Calculations on HfTa2B2 (Immm, #71) with DFT (r2SCAN) yield a unit cell volume of 146.4 Å³, a number of formula units Z of 2 and a volume per atom of 14.64 Å³.
Calculations on Ru3ZnSiGe (I4/mmm, #139) with DFT (PBEsol) yield a unit cell volume of 312.2 Å³ and a number of atoms in the cell of 24.
With SevenNet-0 (machine-learned potential), we obtain for Ba2Rh2Zn (R-3m, #166) (remark: doubtful: it relaxed to a cell whose proportions differ from the given one's by over 8%) a unit-cell volume (hexagonal axes) of 537.3 Å³ and a number of atoms in the cell of 15.
With DFT (r2SCAN), we obtain for Ag2Zn2GeSiTe6 (P1, #1) a cell volume (12 atoms) of 358.6 Å³.
Calculations on Cd2SnSiP4 (I-4, #82) with DFT (r2SCAN) yield a volume of the conventional unit cell of 373.1 Å³, a number of atoms in the cell of 16 and a volume per atom of 23.32 Å³.
Calculations on LiPd2Pb (Fm-3m, #225) with DFT (PBE) yield a volume of the unit cell (Z = 4) of 274.1 Å³ and a volume per atom of 17.13 Å³.
With r²SCAN+rVV10, we obtain for CdPoI (C2/m, #12) a volume of the unit cell of 462.0 Å³, a number of formula units Z of 4 and a volume per atom of 38.50 Å³.
Calculations on Hf4AgZnAl6 (C2/m, #12) with DFT (PBE) yield a conventional cell volume of 418.1 Å³ and a number of atoms in the cell of 24.
Calculations on cubic perovskite ScRh3B with PET-OMat-S (machine-learned potential) yield a volume of the conventional unit cell (5 atoms) of 69.80 Å³.
Calculations on Bi4Te4SeS (P2/m, #10) with rVV10 yield a cell volume (10 atoms) of 334.3 Å³.
With DFT (PBEsol), we obtain for W4C3 (R-3m) a unit cell volume (hexagonal axes) of 233.7 Å³, a number of atoms in the cell of 21 and a volume per atom of 11.13 Å³.
Calculations on AuGaSe2 (Pna21) with PET-OMAD-S+D3(BJ) (machine-learned potential) yield a cell volume V (16 atoms) of 363.8 Å³ and a volume per atom of 22.74 Å³.